Simulation summary

Compound, Space group, Theory, Result
Sc8C4N, "R-3m, #166", DFT-r2SCAN, E_above_hull 36 meV atom⁻¹; atomisation energy per atom 6.00 eV atom⁻¹; DOS at the Fermi level 0.21 per eV per atom; bare electronic specific heat coefficient γ 6.4 mJ/(mol K²); ρ 3.40 g/cm³
Ta2Cr3B4, "P21/c, #14", DFT-r2SCAN, E_above_hull 0.0 meV atom⁻¹; atomisation energy per atom 6.29 eV atom⁻¹; DOS at the Fermi level 0.49 per eV per atom; bare electronic specific heat coefficient γ 10.35 mJ/(mol K²); ρ 10.48 g/cm³; spin-orbit-corrected formation energy per atom -0.606 eV atom⁻¹